First-principles data

r²SCANh gives tetragonal Bi2O3 in P-421c a volume of the conventional unit cell (Z = 4) of 345.6 Å³.
MS2 gives hexagonal IrSi3 in P63mc a volume of the conventional unit cell (8 atoms) of 121.6 Å³ and a volume per atom of 15.20 Å³.
PBE predicts that tetragonal HfZr3O8 in P-42m has a volume of the conventional unit cell of 137.6 Å³, a number of formula units Z of 1 and a volume per atom of 11.47 Å³.
HSE06 predicts that Sc6Ni2PdZn3 in Cmmm has a volume of the conventional unit cell (Z = 2) of 424.5 Å³.
PBEsol gives Ti2CAs in R-3m a volume of the conventional unit cell (hexagonal axes, 12 atoms) of 157.1 Å³.
r²SCAN+rVV10 gives rhombohedral YSbO3 in R-3 a volume of the conventional unit cell (hexagonal axes) of 535.5 Å³ and a number of atoms in the cell of 30.
PBEsol gives rhombohedral Ru2Co2NiSi10 in R3m a volume of the conventional unit cell (hexagonal axes, Z = 3) of 605.9 Å³.
PBEsol gives ScGe2NbO6 in Amm2 a volume of the conventional unit cell (Z = 2) of 267.1 Å³.
BEEF-vdW predicts that orthorhombic Cr2MoSi in Ama2 has a volume of the conventional unit cell (Z = 4) of 202.8 Å³.
r²SCAN predicts that Ca2Mn3O8 in C2/m has a volume of the conventional unit cell (26 atoms) of 297.7 Å³ and a volume per atom of 11.45 Å³.
r²SCAN gives triclinic Li4Al2Ti5Nb4O25 in P1 a volume of the conventional unit cell of 464.0 Å³, a number of atoms in the cell of 40 and a volume per atom of 11.60 Å³.
HSE06 predicts that Ba4MnCuSi6 in Fmm2 (remark: not the ground state) has a volume of the conventional unit cell (Z = 4) of 1254 Å³ and a volume per atom of 26.11 Å³.